Simulation summary

* (001)-oriented NaW(O2)F5 surface (space group Fmm2): r2SCAN+U+rVV10 surface energy σ 0.15 J/m^2
* CdGeAs1.25P0.75 (space group I-42d), random alloy: r2SCAN+rVV10 average first-neighbour Cd–As interatomic distance 2.63 Å, average first-neighbour Cd–P interatomic distance 2.56 Å, average first-neighbour Ge–As interatomic distance 2.43 Å, average first-neighbour Ge–P interatomic distance 2.34 Å
* Li4BaAs2 (space group R-3m), Si at the As position, 1-in-14 replacement: LDA (remark: doubtful: it includes the strain energy of another functional's geometry) substitution energy E_sub 2.68 eV
* Ca2GaMoO6 (space group P21/c): r2SCAN+U 11 component of the elastic stiffness tensor in Voigt notation 276 GPa, 12 component of the elastic stiffness tensor in Voigt notation 131 GPa, 13 component of the elastic stiffness tensor in Voigt notation 118 GPa, 22 component of the elastic stiffness tensor in Voigt notation 286 GPa, 23 component of the elastic stiffness tensor in Voigt notation 129 GPa, 33 component of the elastic stiffness tensor in Voigt notation 301 GPa
* YZrMnB6 (space group Pbam): r2SCAN shear modulus G 223 GPa, elastic modulus 507 GPa
* Sc3Ir2Mg3 (space group P-62m): r2SCAN electronic density of states near the Fermi level (within about 0.2 eV) 0.619 states/eV per atom, Voigt–Reuss–Hill shear modulus 31.47 GPa, E_Hill 84.68 GPa, elastic tensor component C11 130.7 GPa, elastic tensor component C12 80.95 GPa, elastic tensor component C13 66.35 GPa
* BaTe (100)/Bi2Se3 (0001) heterointerface: r2SCAN+rVV10 with HSE06 band edges valence band discontinuity ΔEv (positive if higher in BaTe) 0.823 eV, conduction band discontinuity ΔEc (positive if higher in BaTe) 2.65 eV
* α-quartz GeO2, O-vacancy-assisted migration of O-site C, neutral, unpaired electrons: 2: HSE06 barrier to long-range migration in three dimensions 2.76 eV, highest transition state energy for dopant hopping 2.54 eV
* CsNa2Be6(BO3)5 (space group C2), p-type conduction: r2SCAN with spin–orbit coupling (remark: The holes are so heavy that they may hop rather than move in bands, which the calculation assumes) maximum PF/τ at room temperature 5.0 ×10¹⁰ W/(m K² s), maximum PF/τ at 600 K 5.4 ×10¹⁰ W/(m K² s), maximum PF/τ at 900 K 5.4 ×10¹⁰ W/(m K² s)
* MnFe3Co3 (space group Fmm2), ε_[010] = -1.2%, uniaxial: PBEsol magnetic moment per atom 1.97 Bohr magnetons per atom
* K4Y3PaS8 (space group R-3m): r2SCAN+rVV10 on-site magnetic moment m_Y 0.04 μB, on-site magnetic moment m_Pa 1.12 μB
* Sr4CaTa3O12 (space group Im-3m): r2SCAN interband imaginary permittivity ε″ at 0.5 eV 0.61, interband imaginary permittivity ε″ at 0.75 eV 0.01, interband imaginary permittivity ε″ at 1 eV 0.00, interband imaginary permittivity ε″ at 1.25 eV 0.01, interband imaginary permittivity ε″ at 1.5 eV 0.08, interband imaginary permittivity ε″ at 2 eV 0.80